Formula & Symmetry & Method & Result \\
\hline
monoclinic CdSnAsP & Cc & HSE06 + spin-orbit coupling & intrinsic carrier concentration n$_{i}$ at T = 600 K 4.4e+15 cm⁻³; intrinsic carrier concentration n$_{i}$ at T = 900 K 1.1e+17 cm⁻³ \\
orthorhombic La$_{2}$Mn$_{3}$Ge$_{5}$ & Ibam & r2SCAN & 5d-projected electron count per La site in the occupied bands 2.3; occupied La 5d band centre relative to E$_{F}$ -2.79 eV; 4f-projected electron count per La site in the occupied bands 0.2; occupied La 4f band centre relative to E$_{F}$ -1.73 eV; 3d-projected electron count per Mn site in the occupied bands 5.6; occupied Mn 3d band centre relative to E$_{F}$ -2.95 eV \\